Formula  Space group  System  Theory  Result
SnAlSbO6  P-31c, no. 163  nitrogen replacing oxygen  HSE06  charge-state transition level (2+/3+) under the CBM 3.35 eV; charge-state transition level (+/2+) referenced to the VBM 1.23 eV; charge-state transition level (+/2+) under the CBM 2.33 eV; charge-state transition level (0/+) referenced to the VBM 1.32 eV; charge-state transition level (0/+) under the CBM 2.24 eV
Pt6RhTi2  C2/m, no. 12  -  r2SCAN  reflection dip wavelength λ_dip 610 nm; R at the reflectance dip 61 %